We ran PBEsol+DMFT on titanium(IV) sulfide (TiS2) in P6₃/mmc and found that its electronic specific heat coefficient is 0.813 mJ/(mol K²). Measurements on TiS2 (P-3m1) find a Sommerfeld coefficient of 0.81 mJ/(mol K²) (powder, low-temperature heat capacity).
We ran PBEsol+DMFT on Nb₂PtAu in I4/mmm and found that its electronic specific heat coefficient is 6.860 mJ/(mol K²).
We ran r2SCAN+rVV10 on amorphous Zr85Ta9La6 oxide (remark: a learned potential made the glass) and found that its vibrational entropy (300 K) is 2.32 k_B per atom and its vibrational zero-point energy is 67.7 meV/atom.
When MnSe₂Br in C2/m is calculated with r2SCAN+rVV10, the E_hull is 97 meV/atom, the E_coh per atom is 3.20 eV per atom, the electronic density of states at the Fermi level N(EF) is 0.21 per eV per atom, the band-structure Sommerfeld coefficient γ_band is 2.00 mJ/(mol K²) and the density is 5.18 g/cm3.
When ScSbS3 in P21/m is calculated with r2SCAN+rVV10, the heat capacity at 50 K and constant volume is 28.0 J/(mol K), the heat capacity at 100 K and constant volume is 68.0 J/(mol K), the heat capacity at 200 K and constant volume is 104.0 J/(mol K), the heat capacity at 298 K and constant volume is 114.5 J/(mol K), the heat capacity at 600 K and constant volume is 122.0 J/(mol K) and the heat capacity at 1000 K and constant volume is 123.5 J/(mol K).
We ran r2SCAN meta-GGA on La₂Cu₂As₃O in P2₁/m and found that its E_hull is 7 meV/atom, its E_coh per atom is 4.85 eV per atom, its electronic density of states at the Fermi level N(EF) is 0.48 per eV per atom, its band-structure Sommerfeld coefficient γ_band is 8.96 mJ/(mol K²) and its density is 6.84 g/cm3.
When amorphous P5Se51S44 is calculated with r2SCAN+rVV10 (remark: a learned potential made the glass), the vibrational entropy (300 K) is 4.62 k_B per atom and the vibrational zero-point energy is 34.3 meV/atom.
We ran PBEsol+DMFT on Ta₂Ti₂Ru in I4/mmm and found that its electronic specific heat coefficient is 17.945 mJ/(mol K²).
We ran r2SCAN meta-GGA on Sc₆FeSn₂ in P6̄2m and found that its E_hull is 34 meV/atom, its E_coh per atom is 4.37 eV per atom, its electronic density of states at the Fermi level N(EF) is 0.28 per eV per atom, its band-structure Sommerfeld coefficient γ_band is 5.94 mJ/(mol K²), its density is 4.61 g/cm3 and its heat of formation with spin-orbit effects included is -0.446 eV per atom.
When CaGe₃ in I4/mmm is calculated with r2SCAN meta-GGA, the heat capacity at 50 K and constant volume is 39.6 J/(mol K), the heat capacity at 100 K and constant volume is 74.4 J/(mol K), the heat capacity at 200 K and constant volume is 92.0 J/(mol K), the heat capacity at 298 K and constant volume is 96.0 J/(mol K), the heat capacity at 600 K and constant volume is 98.8 J/(mol K) and the heat capacity at 1000 K and constant volume is 99.6 J/(mol K).
We ran PBEsol+DMFT on Ba2IrCuO6 in I4/m and found that its electronic specific heat coefficient is 29.69 mJ/(mol K²).
When YHfAu₆ in Pmm2 is calculated with r2SCAN meta-GGA, the E_hull is 1 meV/atom, the E_coh per atom is 4.51 eV per atom, the electronic density of states at the Fermi level N(EF) is 0.33 per eV per atom, the band-structure Sommerfeld coefficient γ_band is 6.32 mJ/(mol K²), the density is 15.96 g/cm3 and the heat of formation with spin-orbit effects included is -0.646 eV per atom.